Simulation summary

We ran r²SCAN on RbVO2(IO3)2 (P-1, no. 2) and found that its bulk modulus B is 25 GPa.
We ran r²SCAN+rVV10 on AuTa2F12 (P-1, no. 2) and found that its first-neighbor distance r(Ta–F) is 1.84 Å and its first-neighbor distance r(Au–F) is 2.11 Å.
When BaSrBe2Cl8 (R-3, no. 148) is calculated with r²SCAN+rVV10, the valence-band separation Ev1 − Ev2 is 0.00 eV.
We ran r²SCAN on La6Ru2Rh (C2/m) and found that its calculated energy band gap is 0.00 eV.
As measured, unstrained MgTiO3 (R-3) has a band gap of 3.7 eV (298 K). We ran B3PW91 on geikielite (MgTiO3) (R-3) (-4.5% uniaxial strain along [0001], other dimensions held) and found that its calculated energy band gap is 5.57 eV.
When Cd2Te3O8 (C2/c, no. 15) (temperature: 900, bands: hse06, carriers: electrons, doping: 19) is calculated with phonons at Γ and the response to a field (r²SCAN), the total (electronic + ionic) dielectric constant passed to AMSET is 15.0 and the effective PO phonon energy ħω_PO is 43 meV.
When the (001) face of SrSeO4 (I41/a, no. 88) (12.1-Å-thick slab) is calculated with HSE, the surface ionization energy is 8.46 eV.
We ran r²SCAN on LaUBe26 (F432, no. 209) and found that its imaginary part of the interband dielectric function at 0.5 eV is 85, its imaginary part of the interband dielectric function at 0.75 eV is 39, its imaginary part of the interband dielectric function at 1 eV is 20, its imaginary part of the interband dielectric function at 1.25 eV is 18, its imaginary part of the interband dielectric function at 1.5 eV is 17 and its imaginary part of the interband dielectric function at 2 eV is 16.